{"compound": "ScVP", "space_group": "P4/nmm", "method": "r2SCAN", "product of resistivity and electron mean free path along the least favourable axis [×10⁻¹⁶ Ω m²]": 26.8}
{"compound": "CuAgCaSi2(100) slab", "space_group": "I-4m2", "system": "film 6.2 angstroms in thickness", "method": "AM05", "γ_surf [J/m2]": 1.33}
{"compound": "zinc-blende ZnS", "system": "Na_Zn–H_i complex", "method": "HSE06", "metastable (-/2-) thermodynamic transition level above the valence band edge [eV]": 2.01, "metastable (-/2-) thermodynamic transition level below the conduction band edge [eV]": 1.37}
{"compound": "NiNd2BaO5", "space_group": "Immm", "system": "300 K", "method": "r2SCAN+U", "κ-weighted median phonon group velocity for transport along the most conductive direction [km/s]": 2.2, "median phonon lifetime (heat-carrying modes, κ_max direction) [ps]": 1.8}
{"compound": "NaCuO2", "space_group": "C2/m", "system": "temperature: 300, grain: 50", "method": "Boltzmann equation in PET-MAD, on a structure that the potential relaxed and DFT didn't", "orientationally averaged lattice thermal conductivity κ_lat with grain-boundary scattering (d = 50 nm, T = 300 K, ML potential, BTE) [W m⁻¹ K⁻¹]": 10.64}
{"compound": "half-Heusler AlLiGe", "method": "HSE06", "computed bandgap [eV]": 0.42}
{"compound": "BN(0001) (P63/mmc) grown on Bi2Te2S(0001) (R-3m)", "method": "r2SCAN+rVV10", "ideal work of separation [J/m2]": 0.286, "smallest cross-interface atomic separation [angstrom]": 3.66, "interface dipole [eV]": -0.227}
{"compound": "ordered Zr0.5Ti0.5Mn", "space_group": "P4/mmm", "method": "r2SCAN", "net magnetization [μ_B/atom]": 0.98}
{"compound": "C13H12Cl2N2OZn", "space_group": "P-1", "method": "r2SCAN+rVV10", "computed smallest direct band-gap energy E_g,dir [eV]": 2.28}
{"compound": "Hg4Mg3Se2Te5", "space_group": "R3m", "system": "under 4 GPa", "method": "HSE06", "average volume per atom [Å3/atom]": 30.0}
{"compound": "WZrGe", "space_group": "Pnma", "method": "r2SCAN", "minimum tungsten–germanium bond distance d_min [angstrom]": 2.59, "minimum zirconium–germanium bond distance d_min [angstrom]": 2.76}
{"compound": "SnIn2TeO8", "space_group": "Cmmm", "method": "PBEsol", "min. optical phonon freq. at Γ (imag. as negative) [cm^-1]": 78.72}
{"compound": "ZrBiO4(001) slab", "space_group": "P-1", "system": "O termination above BiO, from the bulk band edges", "method": "HSE06", "CBM depth below vacuum [eV]": 4.45}
{"compound": "SrSiOSe2", "space_group": "P212121", "system": "on the lattice of SrGeOSe2", "method": "HSE06", "computed bandgap [eV]": 4.28}
{"compound": "Tl2CuAgS4", "space_group": "I-4", "method": "PBEsol", "remark": "metallic, and in good metals electrons carry most of the heat; the lattice part leaves out scattering by electrons, so may be too high", "min. optical phonon freq. at Γ (imag. as negative) [cm^-1]": 45.57, "mean κ_lat (T = 300 K) [W m⁻¹ K⁻¹]": 3.307, "lattice thermal conductivity perpendicular to the c axis at 300 K [W m⁻¹ K⁻¹]": 3.365, "c-axis lattice thermal conductivity at 300 K [W m⁻¹ K⁻¹]": 3.191, "direction-averaged lattice contribution to the thermal conductivity at 300 K with every element isotopically pure [W m⁻¹ K⁻¹]": 3.316}
{"compound": "In3Ga2AlSb6", "space_group": "Pmm2", "method": "r2SCAN", "computed bandgap [eV]": 0.34}